- TaMoB2 (space group Amm2): r2SCAN meta-GGA abs(CQ) for Mo 1.64 MHz, highest nuclear quadrupole resonance frequency of molybdenum 0.439 MHz
- NaMoF4 (space group P21/c): r2SCAN+U abs(CQ) for Mo 2.77 MHz, highest nuclear quadrupole resonance frequency of molybdenum 0.825 MHz
- Cs2InVI6 (space group C2/m): r2SCAN+U+rVV10 abs(CQ) for In 11.5 MHz, highest nuclear quadrupole resonance frequency of indium 1.77 MHz, zz component of the V electric-field-gradient tensor in its principal axis system 6.94 ×10²¹ V/m², EFG asymmetry (V) 0.33, abs(CQ) for V 8.73 MHz, highest nuclear quadrupole resonance frequency of vanadium 1.85 MHz
- ThNAt (space group P4/nmm): r2SCAN+rVV10 abs(CQ) for N 0.342 MHz, highest nuclear quadrupole resonance frequency of nitrogen 0.256 MHz, zz component of the At electric-field-gradient tensor in its principal axis system -3.50 ×10²¹ V/m², EFG asymmetry (At) 0.00
- Sr2MnPd4Ge3 (space group P-4m2): r2SCAN meta-GGA abs(CQ) for Mn 25.5 MHz, highest nuclear quadrupole resonance frequency of manganese 7.66 MHz
- LaMg8Al4 (space group I4/mmm): r2SCAN meta-GGA abs(CQ) for Al 2.55 MHz, highest nuclear quadrupole resonance frequency of aluminum 0.739 MHz
- CrPd3Cu (space group C2/c): r2SCAN meta-GGA abs(CQ) for Cu 10.6 MHz, highest nuclear quadrupole resonance frequency of copper 5.49 MHz
- Ba3Hf2MoO9 (space group C2/m): r2SCAN+U abs(CQ) for Mo 5.46 MHz, highest nuclear quadrupole resonance frequency of molybdenum 1.64 MHz